Simulation summary

r²SCAN run on Ba3Ge4 in Cmmm, neutral Ba vacancy, site 4j at 0 0.34 0.5, Ba-rich finished: unrelaxed formation energy = 3.21 eV, change of net moment = 0.0 μB